First-principles data

r2SCAN run on CaSn2O4 in Imma finished: unit cell volume = 430.6 Å³, number of formula units Z = 4
r2SCAN run on Nb2RbO4 in Amm2 finished: unit-cell volume = 563.2 Å³, number of atoms in the cell = 42
PET-OMAD-S (machine-learned potential) run on Zn4Hg2Cd2SeS7 in Pm finished: unit cell volume (16 atoms) = 358.3 Å³
PBEsol run on Ag3Pt in Pm-3m finished: unit cell volume (4 atoms) = 64.48 Å³
r2SCAN+U run on Co2CuF6 in P42/mnm finished: unit cell volume = 206.3 Å³, number of formula units Z = 2, volume per atom = 11.46 Å³
r2SCAN run on Ga3Pt4La2 in Cmce finished: conventional cell volume (36 atoms) = 688.0 Å³
r2SCAN run on ScGeO3 in P-31m finished: unit-cell volume (10 atoms) = 140.0 Å³
r2SCAN run on Au3Pd4 in R-3m finished: unit-cell volume (hexagonal axes, Z = 3) = 337.9 Å³, volume per atom = 16.09 Å³
r2SCAN+rVV10 run on RbBH4 in Fm-3m finished: unit cell volume (Z = 8) = 670.1 Å³
WC run on ilmenite-type MgGeO3 in R-3 finished: unit cell volume (hexagonal axes) = 300.7 Å³, number of atoms in the cell = 30
PBEsol run on GaAlZn4Y6 in C2/m finished: cell volume V = 529.1 Å³, number of formula units Z = 2
r2SCAN+rVV10 run on Sn2NpRbBr8 in P2/m finished: unit-cell volume = 440.9 Å³, number of atoms in the cell = 12, volume per atom = 36.74 Å³